When Cs3ErSc2Te6 (space group C2/m) is calculated with r2SCAN+rVV10, the unit-cell volume is 871.9 Å³ and the number of formula units Z is 2.

When TiPdSi (space group F-43m) is calculated with AM05, the unit-cell volume is 195.9 Å³ and the number of formula units Z is 4.